{"formula": "CaAu₂Ga₂", "sg": "I4/mmm", "xc": "r2SCAN meta-GGA", "formation energy from the elements [eV per atom]": -0.58}
{"formula": "(0001) MgSi₂C₂ surface", "sg": "R3̄m", "xc": "r2SCAN meta-GGA", "γ_surf [J/m^2]": 1.63}
{"formula": "(001) HgBeS₂ surface", "sg": "I4̄2d", "xc": "r2SCAN+rVV10", "γ_surf [J/m^2]": 0.72}
{"formula": "Ca₅Si₂N₆", "sg": "C2/m", "case": "interstitial Ca, defect formation energy minimized over growth conditions", "xc": "r2SCAN with HSE06 band edges", "remark": "further charges may be stable", "formation energy at the VBM for charge state +2 [eV]": -2.27}
{"formula": "Hf₂Sb", "sg": "I4/mmm", "case": "Si-on-Sb substitution, on 1 of 16 sublattice sites", "xc": "vdW-DF2", "mean density of states in a window of roughly ±0.4 eV centred on E_F [states/eV per atom]": 0.706}
{"formula": "ZnTe", "case": "Be migration by the interstitial mechanism, zinc-blende, charge +2", "xc": "RPA+ on r2SCAN's orbitals", "remark": "this method missed its lab check", "E_mig for diffusion in three dimensions [eV]": 0.87}
{"formula": "Zr₃Mn₂Fe", "sg": "P4/mmm", "xc": "r2SCAN meta-GGA", "⟨q_Bader⟩(Zr) [e]": 1.02, "⟨q_Bader⟩(Mn) [e]": -0.88, "⟨q_Bader⟩(Fe) [e]": -1.30}
{"formula": "Mg₂Nb₂O₇", "sg": "P1̄", "case": "conduction electrons", "xc": "HSE06 with spin–orbit coupling", "Seebeck coefficient α for a doping density of 1e+18/cm³ at 900 K [μV/K]": -796, "Seebeck coefficient α for a doping density of 1e+19/cm³ at 900 K [μV/K]": -598, "Seebeck coefficient α for a doping density of 1e+20/cm³ at 900 K [μV/K]": -399, "Seebeck coefficient α for a doping density of 1e+21/cm³ at 900 K [μV/K]": -201}
{"formula": "Cs₂CeThSe₄", "sg": "P2/m", "xc": "r2SCAN+rVV10", "nearest-neighbour Th–Se distance [angstrom]": 2.94, "nearest-neighbour Ce–Se distance [angstrom]": 3.01, "nearest-neighbour Cs–Se distance [angstrom]": 3.55}
{"formula": "C₆H₁₃N₃O₁₁P₂Zn₂", "sg": "P1̄", "xc": "HSE06 hybrid DFT", "calculated bandgap [eV]": 6.08}
{"formula": "BaSnSi₂O₆", "sg": "Cmcm", "case": "for T = 300 K", "xc": "r2SCAN meta-GGA", "median free path of the heat carriers [nm]": 23, "median phonon group velocity (heat-carrying modes) [km/s]": 2.7, "median lifetime of heat-carrying phonons [ps]": 7.7}
{"formula": "Ca3As2", "sg": "P-3m1", "xc": "GGA-PBEsol", "min. optical phonon freq. at Γ (imag. as negative) [cm-1]": 105.5}
{"formula": "Rb₄PdSi₂O₇", "sg": "P1̄", "xc": "r2SCAN meta-GGA", "r2SCAN band gap without spin-orbit coupling [eV]": 2.42}
{"formula": "SrPbU₂O₈", "sg": "R3̄m", "xc": "r2SCAN meta-GGA", "nearest-neighbour U–O distance [angstrom]": 1.97, "nearest-neighbour Sr–O distance [angstrom]": 2.53, "nearest-neighbour Pb–O distance [angstrom]": 2.56}
{"formula": "InAlO₃", "sg": "P6₃/mmc", "case": "In vacancy", "xc": "r2SCAN with HSE06 band edges", "no-phonon line energy for electron trapping by the defect in charge state -2 [eV]": 1.74, "Franck–Condon shift for electron capture at charge -2 [eV]": 1.20, "mean phonon energy ħω for electron capture at q = -2 [meV]": 60, "lower bound on the electron–phonon coupling strength (Huang–Rhys S) for electron capture at defect charge -2": 20.0, "classical activation energy for non-radiative electron capture by a centre of charge -2 [eV]": 0.06}
{"formula": "BaIBr", "sg": "Pnma", "xc": "r2SCAN+rVV10", "root-mean-square displacement of Ba along one axis at 0 K [angstrom]": 0.043, "root-mean-square displacement of I along one axis at 0 K [angstrom]": 0.046, "root-mean-square displacement of Br along one axis at 0 K [angstrom]": 0.049}
{"formula": "Cu₅Ge₂", "sg": "R3m", "xc": "r2SCAN meta-GGA", "real part of the dielectric function at 633 nm": -5.9, "imaginary dielectric function ε_2(633 nm)": 5.4}
{"formula": "TiAs₂O₇", "sg": "C2/c", "case": "Si-on-As substitution, defect formation energy minimized over growth conditions", "xc": "r2SCAN with HSE06 band edges", "formation energy at the VBM for charge state 0 [eV]": 2.32, "formation energy at the VBM for charge state -1 [eV]": 3.36}
{"formula": "Cmcm ScSi(010) on P4/mmm TiAlN2(001) [rock salt (100)]", "xc": "r2SCAN+rVV10", "work of separation [J/m^2]": 1.71, "shortest interatomic distance across the interface [angstrom]": 2.03, "contact potential difference Φ(film) − Φ(substrate) [eV]": 0.98}
{"formula": "Mo₂NbRu₂Cu", "sg": "P4mm", "xc": "r2SCAN meta-GGA", "mean density of states in a window of roughly ±0.2 eV centred on E_F [states/eV per atom]": 0.977, "Drude plasma energy ħω_p averaged over directions [eV]": 6.619, "ħω_p,ab [eV]": 7.361, "mean ρ_0 × λ over crystal directions [10⁻¹⁶ Ω m²]": 5.977, "(ρλ)_ab [10⁻¹⁶ Ω m²]": 4.612}
{"formula": "Ba₂Ga₅Sn₃", "sg": "C2/c", "xc": "r2SCAN meta-GGA", "principal EFG component V_zz at the Ba site [×10²¹ V/m²]": -2.06, "η_Q(Ba)": 0.31, "absolute value of the nuclear quadrupole coupling constant of barium [MHz]": 11.7, "highest nuclear quadrupole resonance frequency of barium [MHz]": 5.96}
{"formula": "RuAsTe", "sg": "P2₁/c", "xc": "r2SCAN meta-GGA", "n(Te 5s) per atom summed over filled states": 1.7, "centroid of the occupied Te 5s PDOS (E_VBM = 0) [eV]": -11.50, "n(Te 5p) per atom summed over filled states": 4.0, "centroid of the occupied Te 5p PDOS (E_VBM = 0) [eV]": -3.35}
{"formula": "C₅H₁₁N₂O₅P", "sg": "P1̄", "xc": "HSE06 hybrid DFT", "calculated bandgap [eV]": 4.54}
{"formula": "Ca₄Co₃Ir₃Pb₂", "sg": "R3̄m", "case": "(0001)-plane biaxial strain: +3%", "xc": "SevenNet-0 (machine-learned potential)", "average volume per atom [A^3/atom]": 19.9}
{"formula": "Cs₂Li₂SeTe", "sg": "P4mm", "xc": "PET-MAD-S 1.6 (machine-learned potential)", "formation energy from the elements [eV per atom]": -1.32}
{"formula": "HfCdGa₂", "sg": "C2/m", "xc": "N12", "mean density of states in a window of roughly ±0.4 eV centred on E_F [states/eV per atom]": 0.326}
{"formula": "Ti₄CO₅", "sg": "C2/m", "xc": "r2SCAN+U", "interband imaginary permittivity ε″ at 0.5 eV": 13, "interband imaginary permittivity ε″ at 0.75 eV": 9.8, "interband imaginary permittivity ε″ at 1 eV": 4.9, "interband imaginary permittivity ε″ at 1.25 eV": 8.0, "interband imaginary permittivity ε″ at 1.5 eV": 7.8, "interband imaginary permittivity ε″ at 2 eV": 3.9}
{"formula": "B3 AlSb(110) with a cubic AlP(110) overlayer", "xc": "r2SCAN+rVV10", "work of separation [J/m^2]": 0.85, "shortest interatomic distance across the interface [angstrom]": 2.39, "interface dipole potential step ΔV [eV]": -0.04}
{"formula": "Bi₂O₂IBr", "sg": "P4mm", "xc": "r2SCAN+rVV10", "layer thickness between outermost atomic planes [angstrom]": 5.92, "strain ε of the layer when freed from the bulk [%]": -0.3, "interlayer d-spacing of the bulk [angstrom]": 8.73, "shortest interlayer contact [angstrom]": 4.01}
{"formula": "TiTaN3", "sg": "C2/m", "xc": "r2SCAN meta-GGA", "calculated density [g/cm^3]": 7.40, "E_coh per atom [eV per atom]": 6.84}
{"formula": "V4CrMn", "sg": "P4/mmm", "xc": "r2SCAN meta-GGA", "net magnetic moment μ [μB per atom]": 0.07}
{"formula": "CrP₃O₉", "sg": "P2₁/c", "xc": "r2SCAN+U", "root-mean-square displacement of Cr along one axis at 0 K [angstrom]": 0.037, "root-mean-square displacement of P along one axis at 0 K [angstrom]": 0.041, "root-mean-square displacement of O along one axis at 0 K [angstrom]": 0.060}